formula	space group	case	method	remark	result
potassium lithium arsenide (KLi2As)	Pmmn, #59	positive charge carriers (holes)	HSE06 with spin–orbit coupling	-	maximum S²σ/τ at 300 K 9.9 ×10¹⁰ W/(m K² s); maximum S²σ/τ at 600 K 20 ×10¹⁰ W/(m K² s); maximum S²σ/τ at 900 K 29 ×10¹⁰ W/(m K² s)
calcium nickel fluoride (CaNiF6)	R-3, #148	n-type conduction	r²SCAN+U with spin–orbit coupling	The electrons are so heavy that they may hop rather than move in bands, which the calculation assumes	maximum S²σ/τ at 300 K 15 ×10¹⁰ W/(m K² s); maximum S²σ/τ at 600 K 12 ×10¹⁰ W/(m K² s); maximum S²σ/τ at 900 K 8.6 ×10¹⁰ W/(m K² s)
ScPSe2S2	P-1, #2	n-type conduction	HSE06 with spin–orbit coupling	-	maximum S²σ/τ at 300 K 6.7 ×10¹⁰ W/(m K² s); maximum S²σ/τ at 600 K 14 ×10¹⁰ W/(m K² s); maximum S²σ/τ at 900 K 20 ×10¹⁰ W/(m K² s)
calcium titanium tungsten oxide (CaTiWO6)	P-31c, #163	n-type conduction	r²SCAN with spin–orbit coupling	The electrons are so heavy that they may hop rather than move in bands, which the calculation assumes	maximum S²σ/τ at 300 K 5.8 ×10¹⁰ W/(m K² s); maximum S²σ/τ at 600 K 9.0 ×10¹⁰ W/(m K² s); maximum S²σ/τ at 900 K 10 ×10¹⁰ W/(m K² s)
Ca-Sn compound Ca2Sn	Pnma, #62	n-type conduction	r²SCAN with spin–orbit coupling	The undoped crystal's own electrons and holes change the coefficient by 10 μV/K or more up to 10¹⁹ per cm³ at 600 K and up to 10²⁰ at 900 K, and the second set's often at heavier doping and lower temperature too. Those values hang on the gap, and on giving electrons and holes the same relaxation time. r2SCAN usually makes a gap too narrow. HSE06 gives these bands a gap of 0.37 eV	maximum S²σ/τ at 300 K 12 ×10¹⁰ W/(m K² s); maximum S²σ/τ at 600 K 31 ×10¹⁰ W/(m K² s); maximum S²σ/τ at 900 K 50 ×10¹⁰ W/(m K² s)
Mg2BN2Br	C2/c, #15	n-type conduction	HSE06 with spin–orbit coupling	-	maximum S²σ/τ at 300 K 2.4 ×10¹⁰ W/(m K² s); maximum S²σ/τ at 600 K 6.8 ×10¹⁰ W/(m K² s); maximum S²σ/τ at 900 K 12 ×10¹⁰ W/(m K² s)
copper phosphide (Cu2P7)	C2/m, #12	n-type conduction	HSE06 with spin–orbit coupling	-	maximum S²σ/τ at 300 K 6.6 ×10¹⁰ W/(m K² s); maximum S²σ/τ at 600 K 18 ×10¹⁰ W/(m K² s); maximum S²σ/τ at 900 K 29 ×10¹⁰ W/(m K² s)
barium yttrium copper sulfide (BaYCuS3)	Cmcm, #63	positive charge carriers (holes)	r²SCAN with spin–orbit coupling	-	maximum S²σ/τ at 300 K 8.7 ×10¹⁰ W/(m K² s); maximum S²σ/τ at 600 K 21 ×10¹⁰ W/(m K² s); maximum S²σ/τ at 900 K 29 ×10¹⁰ W/(m K² s)
NiPd3S4	P42/m	electrons	HSE06 with spin–orbit coupling	-	maximum power factor divided by relaxation time at 600 K with a Seebeck coefficient magnitude of at least 100 μV/K 12 ×10¹⁰ W/(m K² s); maximum power factor divided by relaxation time at 900 K with a Seebeck coefficient magnitude of at least 100 μV/K 23 ×10¹⁰ W/(m K² s)
half-Heusler YPdSb	-	positive charge carriers (holes)	r²SCAN with spin–orbit coupling	The undoped crystal's own electrons and holes change the coefficient by 10 μV/K or more up to 10¹⁸ per cm³ at 300 K, up to 10¹⁹ at 600 K and up to 10²⁰ at 900 K, and the second set's often at heavier doping and lower temperature too. Those values hang on the gap, and on giving electrons and holes the same relaxation time. HSE06 gives these bands a gap of 0.34 eV	maximum power factor divided by relaxation time at 600 K with a Seebeck coefficient magnitude of at least 100 μV/K 14 ×10¹⁰ W/(m K² s); maximum power factor divided by relaxation time at 900 K with a Seebeck coefficient magnitude of at least 100 μV/K 29 ×10¹⁰ W/(m K² s)
bismuth indium oxide (BiInO3)	R3c, #161	n-type conduction	HSE06 with spin–orbit coupling	-	maximum S²σ/τ at 300 K 14 ×10¹⁰ W/(m K² s); maximum S²σ/τ at 600 K 30 ×10¹⁰ W/(m K² s); maximum S²σ/τ at 900 K 36 ×10¹⁰ W/(m K² s)
SrSi6N8	Imm2	electrons	r²SCAN with spin–orbit coupling	-	maximum S²σ/τ at 300 K 6.5 ×10¹⁰ W/(m K² s); maximum S²σ/τ at 600 K 15 ×10¹⁰ W/(m K² s); maximum S²σ/τ at 900 K 21 ×10¹⁰ W/(m K² s)
calcium gallium arsenide (Ca3Ga2As4)	Pnnm, #58	positive charge carriers (holes)	r²SCAN with spin–orbit coupling	The undoped crystal's own electrons and holes change the coefficient by 10 μV/K or more up to 10¹⁸ per cm³ at 600 K and up to 10¹⁹ at 900 K, and the second set's often at heavier doping and lower temperature too. Those values, of which some even have their sign reversed, hang on the gap, and on giving electrons and holes the same relaxation time. r2SCAN usually makes a gap too narrow. HSE06 gives these bands a gap of 0.77 eV	maximum S²σ/τ at 300 K 3.6 ×10¹⁰ W/(m K² s); maximum S²σ/τ at 600 K 11 ×10¹⁰ W/(m K² s); maximum S²σ/τ at 900 K 22 ×10¹⁰ W/(m K² s)
Na-Ba-Bi compound NaBaBi	P-62m, #189	n-type conduction	r²SCAN with spin–orbit coupling	The undoped crystal's own electrons and holes change the coefficient by 10 μV/K or more up to 10¹⁸ per cm³ at 900 K, and the second set's often at heavier doping and lower temperature too. Those values hang on the gap, and on giving electrons and holes the same relaxation time. r2SCAN usually makes a gap too narrow. HSE06 gives these bands a gap of 0.47 eV	maximum power factor divided by relaxation time at 300 K with a Seebeck coefficient magnitude of at least 100 μV/K 1.1 ×10¹⁰ W/(m K² s)
RbSH	P21/m	holes	r²SCAN with spin–orbit coupling	-	maximum S²σ/τ at 300 K 8.8 ×10¹⁰ W/(m K² s); maximum S²σ/τ at 600 K 21 ×10¹⁰ W/(m K² s); maximum S²σ/τ at 900 K 29 ×10¹⁰ W/(m K² s)
ZnGa2Te2S2	P1, #1	n-type conduction	r²SCAN with spin–orbit coupling	-	maximum S²σ/τ at 300 K 9.9 ×10¹⁰ W/(m K² s); maximum S²σ/τ at 600 K 34 ×10¹⁰ W/(m K² s); maximum S²σ/τ at 900 K 59 ×10¹⁰ W/(m K² s)
Cu2SnTe3	Imm2	electrons	r²SCAN with spin–orbit coupling	The undoped crystal's own electrons and holes change the coefficient by 10 μV/K or more up to 10²⁰ per cm³ at 300 K, up to 10²⁰ at 600 K and up to 10²⁰ at 900 K, and the second set's often at heavier doping and lower temperature too. Those values hang on the overlap, and on giving electrons and holes the same relaxation time. r2SCAN can close a real gap. HSE06 gives these bands no gap	maximum S²σ/τ at 300 K 9.1 ×10¹⁰ W/(m K² s); maximum S²σ/τ at 600 K 27 ×10¹⁰ W/(m K² s); maximum S²σ/τ at 900 K 36 ×10¹⁰ W/(m K² s)
Pb2O3	R-3	electrons	HSE06 with spin–orbit coupling	-	maximum S²σ/τ at 300 K 6.1 ×10¹⁰ W/(m K² s); maximum S²σ/τ at 600 K 16 ×10¹⁰ W/(m K² s); maximum S²σ/τ at 900 K 27 ×10¹⁰ W/(m K² s)
InAsS	P2_1/m, #11	positive charge carriers (holes)	r²SCAN with spin–orbit coupling	The undoped crystal's own electrons and holes change the coefficient by 10 μV/K or more up to 10²⁰ per cm³ at 300 K, up to 10²⁰ at 600 K and up to 10²⁰ at 900 K, and the second set's often at heavier doping and lower temperature too. Those values, of which some even have their sign reversed, hang on the overlap, and on giving electrons and holes the same relaxation time. r2SCAN can close a real gap. HSE06 gives these bands no gap	maximum S²σ/τ at 300 K 3.0 ×10¹⁰ W/(m K² s); maximum S²σ/τ at 600 K 9.3 ×10¹⁰ W/(m K² s); maximum S²σ/τ at 900 K 17 ×10¹⁰ W/(m K² s)
InTa(PO4)2	C2/m, #12	positive charge carriers (holes)	HSE06 with spin–orbit coupling	-	maximum S²σ/τ at 300 K 12 ×10¹⁰ W/(m K² s); maximum S²σ/τ at 600 K 17 ×10¹⁰ W/(m K² s); maximum S²σ/τ at 900 K 18 ×10¹⁰ W/(m K² s)
BaVO2(AsO4)	P21/c	holes	HSE06 with spin–orbit coupling	-	maximum S²σ/τ at 300 K 11 ×10¹⁰ W/(m K² s); maximum S²σ/τ at 600 K 11 ×10¹⁰ W/(m K² s)
iron tantalum sulfide (FeTa2S6)	Cm, #8	positive charge carriers (holes)	r²SCAN with spin–orbit coupling	The undoped crystal's own electrons and holes change the coefficient by 10 μV/K or more up to 10¹⁸ per cm³ at 900 K, and the second set's often at heavier doping and lower temperature too. Those values hang on the gap, and on giving electrons and holes the same relaxation time. r2SCAN usually makes a gap too narrow	maximum S²σ/τ at 300 K 8.9 ×10¹⁰ W/(m K² s); maximum S²σ/τ at 600 K 19 ×10¹⁰ W/(m K² s); maximum S²σ/τ at 900 K 29 ×10¹⁰ W/(m K² s)
AgCuIn2Te2Se2	C2, #5	positive charge carriers (holes)	HSE06 with spin–orbit coupling	-	maximum power factor divided by relaxation time at 300 K with a Seebeck coefficient magnitude of at least 100 μV/K 4.6 ×10¹⁰ W/(m K² s); maximum power factor divided by relaxation time at 600 K with a Seebeck coefficient magnitude of at least 100 μV/K 18 ×10¹⁰ W/(m K² s)
mercury tin selenide (Hg2SnSe4)	I-4, #82	positive charge carriers (holes)	r²SCAN with spin–orbit coupling	The undoped crystal's own electrons and holes change the coefficient by 10 μV/K or more up to 10¹⁸ per cm³ at 600 K and up to 10¹⁹ at 900 K, and the second set's often at heavier doping and lower temperature too. Those values, of which some even have their sign reversed, hang on the gap, and on giving electrons and holes the same relaxation time. r2SCAN usually makes a gap too narrow. HSE06 gives these bands a gap of 0.91 eV	maximum power factor divided by relaxation time at 300 K with a Seebeck coefficient magnitude of at least 100 μV/K 7.1 ×10¹⁰ W/(m K² s)
Mg3HfTi2N6	C2/m	holes	HSE06 with spin–orbit coupling	-	maximum power factor divided by relaxation time at 300 K with a Seebeck coefficient magnitude of at least 100 μV/K 8.1 ×10¹⁰ W/(m K² s)
Al6C3N2	R-3m	holes	r²SCAN with spin–orbit coupling	The undoped crystal's own electrons and holes change the coefficient by 10 μV/K or more up to 10²⁰ per cm³ at 300 K, up to 10²¹ at 600 K and up to 10²¹ at 900 K, and the second set's often at heavier doping and lower temperature too. Those values, of which some even have their sign reversed, hang on the gap, and on giving electrons and holes the same relaxation time. r2SCAN can close a real gap. HSE06 gives these bands a gap of 0.40 eV	maximum S²σ/τ at 300 K 6.8 ×10¹⁰ W/(m K² s); maximum S²σ/τ at 600 K 12 ×10¹⁰ W/(m K² s); maximum S²σ/τ at 900 K 11 ×10¹⁰ W/(m K² s)
zinc hafnium nitride (ZnHfN2)	I-42d, #122	positive charge carriers (holes)	r²SCAN with spin–orbit coupling	-	maximum S²σ/τ at 300 K 34 ×10¹⁰ W/(m K² s); maximum S²σ/τ at 600 K 53 ×10¹⁰ W/(m K² s); maximum S²σ/τ at 900 K 56 ×10¹⁰ W/(m K² s)
Pb8Zn(BO3)6	R-3	holes	r²SCAN with spin–orbit coupling	-	maximum S²σ/τ at 300 K 7.0 ×10¹⁰ W/(m K² s); maximum S²σ/τ at 600 K 9.7 ×10¹⁰ W/(m K² s); maximum S²σ/τ at 900 K 10 ×10¹⁰ W/(m K² s)
Ca(BF4)2	C2/m	holes	HSE06 with spin–orbit coupling	The holes are so heavy that they may hop rather than move in bands, which the calculation assumes	maximum S²σ/τ at 300 K 8.0 ×10¹⁰ W/(m K² s); maximum S²σ/τ at 600 K 7.4 ×10¹⁰ W/(m K² s); maximum S²σ/τ at 900 K 6.4 ×10¹⁰ W/(m K² s)
Cu2Al2Te3S	C2	electrons	HSE06 with spin–orbit coupling	-	maximum power factor divided by relaxation time at 300 K with a Seebeck coefficient magnitude of at least 100 μV/K 1.9 ×10¹⁰ W/(m K² s); maximum power factor divided by relaxation time at 600 K with a Seebeck coefficient magnitude of at least 100 μV/K 27 ×10¹⁰ W/(m K² s)
Ba2YAg5S6	C2/m	electrons	r²SCAN with spin–orbit coupling	-	maximum S²σ/τ at 300 K 3.9 ×10¹⁰ W/(m K² s); maximum S²σ/τ at 600 K 11 ×10¹⁰ W/(m K² s); maximum S²σ/τ at 900 K 17 ×10¹⁰ W/(m K² s)
δ-TaON	-	positive charge carriers (holes)	r²SCAN with spin–orbit coupling	-	maximum power factor divided by relaxation time at 600 K with a Seebeck coefficient magnitude of at least 100 μV/K 24 ×10¹⁰ W/(m K² s)